Simulation summary

* Na6CrFeSi2C2O14 in Pm, no. 6: HSE06 hybrid DFT (remark: not the ground state) net magnetic moment 8.00 μB per formula unit
* RaSnO3 in P6_3/mmc, no. 194: r²SCAN+rVV10 net moment 0.00 μB per formula unit
* EuSi2 in I4_1/amd, no. 141: PBEsol+SOC (remark: other calculations of this phase find no net moment) net moment per formula unit 6.79 μB
* Fe3Co2Ni3 in P4mm: HSE06 hybrid DFT (remark: another spin order may be lower) total spin moment per formula unit 14.60 μB
* CaAg5 in P6/mmm, no. 191: r2SCAN meta-GGA net magnetic moment 0.00 μB/formula unit
* K2CePa2Se6 in C2/m: r²SCAN+rVV10 magnetic moment per formula unit 4.00 μB
* Pu(OH)2Br in P2_1/m, no. 11: r²SCAN+U net moment 0.00 μB per formula unit
* GeSi3C4 in Pmn2_1, no. 31: HSE06 hybrid DFT magnetic moment 0.00 μB per formula unit
* ErOF in R-3m: DFT-LDA (remark: other calculations of this phase find no net moment) total magnetic moment per formula unit 3.0 μB
* RuCo4 in I4/m, no. 87: r2SCAN meta-GGA (remark: another spin order may be lower) magnetic moment per formula unit 8.43 μB
* Fe3Pt3Sb2As in P-6: MS0 (remark: another spin order may be lower) net magnetic moment per formula unit 8.13 μB
* MgAl2SnP4 in I-4, no. 82: r²SCANh net magnetic moment 0.00 μB/formula unit
* CoMg2 in P-3m1: DFT-LDA (remark: another spin order may be lower) total magnetic moment 1.17 μB/formula unit
* TaGe2 in P6222: DFT-LDA magnetic moment per formula unit 0.00 μB
* Ga3MoO6 in R-3, no. 148: r²SCAN+U net magnetic moment 0.00 μB per formula unit
* MoRu2Co in P-6m2, no. 187: r2SCAN meta-GGA total magnetic moment 0.00 μB per formula unit
* Ba2SrRhSe6 in Fm-3m: LAK (remark: another spin order may be lower) magnetic moment per formula unit 2.76 μB
* RbNaCoMnSe3 in Pccn, no. 56: r2SCAN meta-GGA magnetic moment 0.00 μB per formula unit
* Fe9NbO16 in P3m1, no. 156: r²SCAN+U total spin moment 15.00 μB per formula unit
* Ti3SiO6 in P2_1/m, no. 11: r²SCAN+U magnetic moment per formula unit 0.00 μB
* ReRu2GaGe4 in P-4n2, no. 118: r2SCAN meta-GGA net moment per formula unit 0.00 μB
* perovskite-type CdVO3: r²SCAN+U magnetic moment 0.00 μB per formula unit
* C15H13Cl3EuN3O in P-1: r²SCAN+rVV10 total spin moment 6.00 μB per formula unit
* SrBi6Te in P4/mmm, no. 123: r2SCAN meta-GGA total spin moment 0.00 μB per formula unit
* B2 KI: r²SCAN+rVV10 magnetic moment 0.00 μB per formula unit
* MgCu2Sn in Fm-3m: r2SCAN meta-GGA total spin moment per formula unit 0.00 μB
* TaMoCo in P3m1: mBEEF (remark: another spin order may be lower) magnetic moment per formula unit 1.51 μB
* CaPdCu in Pnma: r2SCAN meta-GGA total magnetic moment 0.00 μB per formula unit
* SrCaPb2O6 in R3, no. 146: HSE06 hybrid DFT net moment 0.00 μB per formula unit
* MnCoSi2 in P2_1, no. 4: r2SCAN meta-GGA total magnetic moment 2.05 μB per formula unit
* Co2Pd5Pt2Sn in Cmmm, no. 65: r2SCAN meta-GGA (remark: the magnetic order is undecided) total magnetic moment 0.00 μB per formula unit
* Nd3Sc2Ga3O12 garnet: r2SCAN meta-GGA (remark: 4f moments left out) total magnetic moment per formula unit 0.00 μB